* ZnSn(BO3)2 (R-3): r2SCAN shifted to the HSE06 gap onset of direct absorption at 1 per μm 5.57 eV, theoretical onset above band gap 0.43 eV, onset of direct absorption at 10 per μm 6.77 eV, direct absorption at 589 nm 0.00 per μm, efficiency of an ideal solar cell 0.5 μm thick by direct absorption 0.0 %
* C6H4N3Cl (P-1): r2SCAN+rVV10 shifted to the HSE06 gap onset of direct absorption at 1 per μm 3.72 eV, theoretical onset above band gap 0.01 eV, onset of direct absorption at 10 per μm 3.77 eV, direct absorption at 589 nm 0.00 per μm, efficiency of an ideal solar cell 0.5 μm thick by direct absorption 0.5 %